Computed values

CMoNNb (R3m, No. 160) was studied in SevenNet-l3i5 (machine-learned potential), where its cell volume V (hexagonal axes) equals 130.3 Å³ and its number of atoms in the cell equals 12.
CdLa2Pd2 (P4/mbm, No. 127) was studied in PBEsol, where its cell volume V (10 atoms) equals 237.3 Å³ and its volume per atom equals 23.73 Å³.
Ge7Si4Sn (P1, No. 1) was studied in PBEsol, where its cell volume V equals 271.5 Å³ and its number of atoms in the cell equals 12.
Within r²SCAN+rVV10, orthorhombic antiperovskite Ba3GeO is found to have a cell volume V of 609.6 Å³ and a number of formula units Z of 4.
TiNi4Zn2Ge (Immm) was studied in r2SCAN, where its cell volume V equals 388.9 Å³ and its number of atoms in the cell equals 32.
CaPt8Y3 (P3m1, No. 156) was studied in r2SCAN, where its cell volume V equals 224.6 Å³ and its number of formula units Z equals 1.
Within rigid-ion Morse (force field), ZnSiO3 (R3c) is found to have a cell volume V (hexagonal axes) of 265.5 Å³ and a number of atoms in the cell of 30.
Within MACE-MPA-0 (machine-learned potential), As3CuZn4 (P-6m2, No. 187) (remark: doubtful: it relaxed to a cell whose proportions differ from the given one's by over 8%) is found to have a cell volume V (Z = 1) of 155.3 Å³ and a volume per atom of 19.41 Å³.